Task: estimate the PBEsol result for TaMoCo5Al (Amm2).
Answer: conventional cell volume (16 atoms) 189.1 Å³ and volume per atom 11.82 Å³